DFT results

Crystal	Symmetry	Theory	Mixing energy relative to Ag$_2$Al$_2$SSe$_3$ and Ag$_2$Ga$_2$SSe$_3$ in the C2 structure [meV atom⁻¹]
ordered AgAl$_{0.5}$Ga$_{0.5}$S$_{0.5}$Se$_{1.5}$	P1, triclinic	HSE06	1.127